[r²SCAN] monoclinic K2Mg3O4 (C2/c): formation enthalpy = -2.3 eV/atom
[r²SCAN] SrCu3Hf4O12 (Im-3): formation enthalpy = -2.8 eV/atom
[PET-OMat-S (machine-learned potential)] monoclinic CoNi4Si10 (C2/m): formation enthalpy = -0.4 eV/atom
[r²SCAN] monoclinic Y2PtGa (P21/m): formation enthalpy = -1.0 eV/atom
[r²SCAN] cubic CrAsSe (P213): formation enthalpy = -0.5 eV/atom
[BEEF-vdW] rhombohedral Hg3ZnSe2Te2 (R3m): formation enthalpy = -0.1 eV/atom
[r²SCAN+rVV10] tetragonal Sr4BiNTe (I4mm): formation enthalpy = -1.3 eV/atom
[LAK] tetragonal GePb3 (I-42d): formation enthalpy = 0.1 eV/atom
[LDA] tetragonal NiPt2Zn (P4/mmm) (remark: doubtful: it includes the strain energy of another functional's geometry): formation enthalpy = -0.3 eV/atom
[r²SCAN] orthorhombic Sc3ZnC (Imma): formation enthalpy = -0.5 eV/atom
[rSCAN] orthorhombic Sr2Cu2In (Immm) (remark: doubtful: it includes the strain energy of another functional's geometry): formation enthalpy = -0.2 eV/atom
[r²SCAN+rVV10] trigonal CsTl2Bi2Cl9 (P-3m1): formation enthalpy = -1.4 eV/atom